DFT results

potassium iododichloride (KICl2) (space group P63/mmc) by r2SCAN → unit-cell volume 334.3 Å³, number of atoms in the cell 8
Ag3Au2In5Se10 (space group C2) by r2SCAN+rVV10 → unit-cell volume (40 atoms) 1082 Å³
Ba2F2Fe2OS2 (space group I4/mmm) by r2SCANh → volume of the unit cell 324.4 Å³, number of formula units Z 2
Cl2SSn2 (space group P21/m) by r2SCAN+rVV10 → unit cell volume 275.4 Å³, number of formula units Z 2, volume per atom 27.54 Å³
AsBa4P3Pt8 (space group C222) by r2SCAN → cell volume V 849.2 Å³, number of atoms in the cell 32
SnHg2ZnTe4 (space group R3m) by PBEsol → unit cell volume (hexagonal axes, Z = 3) 841.5 Å³
BaBi3Te3IF4 (space group P3m1) by r2SCAN+rVV10 → volume of the unit cell 307.4 Å³, number of atoms in the cell 12
KAgBr2 (space group P-3m1) by LDA → unit cell volume (4 atoms) 107.4 Å³
Ni2Tb2Th (space group C2/m) by r2SCAN → volume of the unit cell 466.6 Å³, number of atoms in the cell 20, volume per atom 23.33 Å³
CdZnSSe (space group R3m) by PW91 → conventional cell volume (hexagonal axes) 295.1 Å³, number of atoms in the cell 12
Nb4WN3H2 (space group P-6m2) by r2SCAN → unit cell volume 102.7 Å³, number of formula units Z 1
D022 VAl3 (space group I4/mmm) by PET-OMat-S (machine-learned potential) → volume of the conventional unit cell 117.7 Å³, number of atoms in the cell 8, volume per atom 14.72 Å³
C4OZr5 (space group Immm) by SevenNet-0 (machine-learned potential) → volume of the unit cell (Z = 2) 261.0 Å³
F5HgMgNa (space group C2/c) by r2SCAN → unit cell volume (32 atoms) 463.7 Å³
Mn4Co2ZnGa (space group C2) by r2SCAN → volume of the conventional unit cell (32 atoms) 415.4 Å³
Ba3ZrHf2O9 (space group Cmmm) by vdW-DF-cx → volume of the conventional unit cell (Z = 2) 438.8 Å³
Rb2S3Sn2 (space group P21/c) by r2SCAN+rVV10 → volume of the unit cell 867.2 Å³, number of formula units Z 4
As2In4NP (space group P3m1) by GFN1-xTB (tight binding) → conventional cell volume 196.9 Å³, number of formula units Z 1, volume per atom 24.61 Å³
Cu2O2Se2Sr2Zn (space group I4/mmm) by r2SCAN → cell volume V (18 atoms) 302.6 Å³, volume per atom 16.81 Å³
europium monotelluride (EuTe) (space group Fm-3m) by r2SCAN+rVV10 → cell volume (8 atoms) 273.0 Å³
HfS5SeSn2 (space group Cm) by PET-OMat-S+D3(BJ) (machine-learned potential) → unit cell volume (18 atoms) 413.1 Å³
Cd3HgS3Se (space group P3m1) by PBEsol → unit-cell volume (8 atoms) 205.6 Å³
Pd8STe (space group P-4) by HSE06 → unit cell volume 158.9 Å³, number of formula units Z 1
Cu2FeMnTe4 (space group P-42m) by PET-OMat-S (machine-learned potential) (remark: doubtful: it relaxed to a cell whose proportions differ from the given one's by over 8%) → unit cell volume 200.2 Å³, number of formula units Z 1, volume per atom 25.02 Å³